{"compound": "tetragonal Y5Ga3", "space_group": "P4/ncc, #130", "method": "r2SCAN", "Ga–Ga nearest-neighbor distance [Å]": 2.63, "shortest Y–Ga bond length [Å]": 3.03}
{"compound": "orthorhombic TmPd2Si", "space_group": "Pnma, #62", "method": "r2SCAN", "shortest Pd–Si bond length [Å]": 2.46, "shortest Tm–Si bond length [Å]": 2.93}
{"compound": "C2H3K2O5P", "space_group": "P21/c", "method": "r2SCAN+rVV10", "shortest H–O bond length [Å]": 1.03, "shortest H–C bond length [Å]": 1.09, "shortest C–O bond length [Å]": 1.25, "shortest P–O bond length [Å]": 1.50, "shortest K–O bond length [Å]": 2.65}
{"compound": "tetragonal Y5Pd4Ga", "space_group": "P4/mmm, #123", "method": "r2SCAN", "shortest Y–Pd bond length [Å]": 3.02, "shortest Y–Ga bond length [Å]": 3.09}
{"compound": "triclinic C10H5IO3", "space_group": "P-1, #2", "method": "r2SCAN+rVV10", "shortest C–H bond length [Å]": 1.08, "shortest C–O bond length [Å]": 1.22, "C–C nearest-neighbor distance [Å]": 1.36, "shortest C–I bond length [Å]": 2.09}
{"compound": "triclinic Pt2Ag13", "space_group": "P-1, #2", "method": "r2SCAN", "Pt–Pt nearest-neighbor distance [Å]": 2.82, "shortest Pt–Ag bond length [Å]": 2.83, "Ag–Ag nearest-neighbor distance [Å]": 2.84}
{"compound": "hexagonal Pt2InSn", "space_group": "P-6m2, #187", "method": "r2SCAN", "shortest Pt–In bond length [Å]": 2.75, "shortest Pt–Sn bond length [Å]": 2.75}
{"compound": "hexagonal Sc3Ni2CuAl3", "space_group": "P-62m, #189", "method": "r2SCAN", "shortest Cu–Al bond length [Å]": 2.47, "shortest Ni–Al bond length [Å]": 2.63, "shortest Sc–Ni bond length [Å]": 2.71}
{"compound": "tetragonal CrPd12Ag3", "space_group": "P4/mmm, #123", "method": "r2SCAN", "shortest Cr–Pd bond length [Å]": 2.73, "Pd–Pd nearest-neighbor distance [Å]": 2.73, "shortest Pd–Ag bond length [Å]": 2.78}
{"compound": "monoclinic Ca2Pd3Ge2", "space_group": "C2/m, #12", "method": "r2SCAN", "shortest Pd–Ge bond length [Å]": 2.49, "shortest Ca–Ge bond length [Å]": 3.03}
{"compound": "rhombohedral UIBrF", "space_group": "R3m, #160", "method": "r2SCAN+rVV10", "shortest U–F bond length [Å]": 2.43, "shortest Br–F bond length [Å]": 3.09, "shortest U–I bond length [Å]": 3.29}
{"compound": "hexagonal Ba3Rh2ZrO9", "space_group": "P63/mmc, #194", "method": "r2SCAN", "shortest Rh–O bond length [Å]": 1.99, "shortest Zr–O bond length [Å]": 2.08, "shortest Ba–O bond length [Å]": 2.89}
{"compound": "C28H28Cl6Fe2N4O2S2", "space_group": "P-1", "method": "r2SCAN+rVV10", "shortest N–H bond length [Å]": 1.02, "shortest H–C bond length [Å]": 1.08, "shortest C–O bond length [Å]": 1.23, "shortest N–C bond length [Å]": 1.33, "C–C nearest-neighbor distance [Å]": 1.42, "shortest C–S bond length [Å]": 1.68}
{"compound": "tetragonal HfTiCuAu", "space_group": "P4mm, #99", "method": "r2SCAN", "shortest Cu–Au bond length [Å]": 2.74, "shortest Ti–Au bond length [Å]": 2.74, "shortest Hf–Cu bond length [Å]": 2.76}
{"compound": "monoclinic TiIrP", "space_group": "P21/m, #11", "method": "r2SCAN", "shortest Ir–P bond length [Å]": 2.29, "shortest Ti–P bond length [Å]": 2.51}
{"compound": "rhombohedral Au2SnTe2", "space_group": "R-3m, #166", "method": "r2SCAN+rVV10", "shortest Au–Te bond length [Å]": 2.72, "shortest Au–Sn bond length [Å]": 3.09}
{"compound": "monoclinic C15H13ClN2O", "space_group": "P21, #4", "method": "r2SCAN+rVV10", "shortest H–N bond length [Å]": 1.02, "shortest C–H bond length [Å]": 1.08, "shortest C–O bond length [Å]": 1.24, "shortest C–N bond length [Å]": 1.28, "C–C nearest-neighbor distance [Å]": 1.38, "shortest C–Cl bond length [Å]": 1.73}
{"compound": "cubic Cs2NaPrF6", "space_group": "Fm-3m, #225", "method": "r2SCAN", "shortest Pr–F bond length [Å]": 2.30, "shortest Na–F bond length [Å]": 2.31, "shortest Cs–F bond length [Å]": 3.26}
{"compound": "TlBeMnTe3", "space_group": "Cmcm", "method": "r2SCAN+rVV10", "shortest Be–Te bond length [Å]": 2.45, "shortest Mn–Te bond length [Å]": 2.80, "shortest Tl–Te bond length [Å]": 3.44}
{"compound": "monoclinic Na3Sr2PaO6", "space_group": "C2/m, #12", "method": "r2SCAN", "shortest Pa–O bond length [Å]": 2.19, "shortest Na–O bond length [Å]": 2.46, "shortest Sr–O bond length [Å]": 2.50}
{"compound": "monoclinic Li4AlCr3O8", "space_group": "P2/m, #10", "method": "r2SCAN+U", "shortest Al–O bond length [Å]": 1.91, "shortest Cr–O bond length [Å]": 1.99, "shortest Li–O bond length [Å]": 2.09}
{"compound": "rhombohedral NiAuF6", "space_group": "R-3, #148", "method": "r2SCAN+U", "shortest Ni–F bond length [Å]": 1.98, "shortest Au–F bond length [Å]": 2.02}
{"compound": "tetragonal SrHg2CdF8", "space_group": "I-4m2, #119", "method": "r2SCAN", "shortest Cd–F bond length [Å]": 2.36, "shortest Hg–F bond length [Å]": 2.41, "shortest Sr–F bond length [Å]": 2.46}
{"compound": "orthorhombic Cr2CN", "space_group": "Pmm2, #25", "method": "r2SCAN", "shortest Cr–N bond length [Å]": 2.01, "shortest Cr–C bond length [Å]": 2.02}